Calculated properties

At the r2SCAN meta-GGA level, Pd3In7 co-doped with Au (1 of 6 Pd sites) and Zn (3 of 14 In sites) (remark: it fails the test of stability) shows a volume change on forming from the elements of -2.90 %, a heat of formation of -0.364 eV/atom and an energy above competing phases of 0.053 eV/atom.
According to r2SCAN meta-GGA, AuSn4 co-doped with Pt (1 of 4 Au sites) and Pb (8 of 16 Sn sites) has a volume change on forming from the elements of 0.887 %, a heat of formation of -0.111 eV/atom and an energy above competing phases of 0.045 eV/atom.
At the r2SCAN meta-GGA level, AuIn2 with Fe on 2 of 7 Au sites and Zn on 4 of 14 In sites (remark: it fails the test of stability) shows a volume change on forming from the elements of 3.66 %, a heat of formation of -0.117 eV/atom and an energy above competing phases of 0.10 eV/atom.
At the r2SCAN meta-GGA level, Au5Sn co-doped with Pt (2 of 20 Au sites) and In (1 of 4 Sn sites) shows a volume change on forming from the elements of -4.68 %, a heat of formation of -0.0673 eV/atom and an energy above competing phases of 0.0842 eV/atom.
At the r2SCAN meta-GGA level, Cu3Sn with Ag on 6 of 30 Cu sites and Pb on 3 of 10 Sn sites (remark: it fails the test of stability) shows a volume change on forming from the elements of -6.63 %, a heat of formation of 0.0575 eV/atom and an energy above competing phases of 0.076 eV/atom.
At the r2SCAN meta-GGA level, CuAl2 co-doped with Zn (3 of 8 Cu sites) and Sb (2 of 16 Al sites) (remark: it fails the test of stability) shows a volume change on forming from the elements of -1.27 %, a heat of formation of -0.00584 eV/atom and an energy above competing phases of 0.13 eV/atom.
According to r2SCAN meta-GGA, Cu2Al3 with 4/8 substitution of Cu atoms by Pt has a volume change on forming from the elements of 3.41 %, a heat of formation of -0.660 eV/atom and an energy above competing phases of 0.015 eV/atom.
At the r2SCAN meta-GGA level, Cu9Ga4 co-doped with Ni (11 of 36 Cu sites) and Pb (6 of 16 Ga sites) (remark: it fails the test of stability) shows a volume change on forming from the elements of -10.9 %, a heat of formation of -0.0418 eV/atom and an energy above competing phases of 0.11 eV/atom.
At the r2SCAN meta-GGA level, Ni5Al3 shows a volume change on forming from the elements of -9.59 %, a heat of formation of -431.60 kJ/mol, an energy above competing phases of -6.80 kJ/mol, a Young's modulus of 223.300 GPa, a bulk modulus of 187.8 GPa and a shear modulus of 85.8 GPa.
At the r2SCAN meta-GGA level, NiSb co-doped with Au (2 of 10 Ni sites) and Al (4 of 10 Sb sites) (remark: it fails the test of stability) shows a volume change on forming from the elements of -10.28 %, a heat of formation of -0.2884 eV/atom and an energy above competing phases of 0.0951 eV/atom.
According to r2SCAN meta-GGA, Cu6Sn5 with Pd on 6 of 12 Cu sites has a volume change on forming from the elements of -6.35 %, a heat of formation of -0.3315 eV/atom and an energy above competing phases of 0.0019 eV/atom.
At the r2SCAN meta-GGA level, NiGa shows a volume change on forming from the elements of -19.8 %, a heat of formation of -69.6 kJ/mol and an energy above competing phases of 7.6 kJ/mol.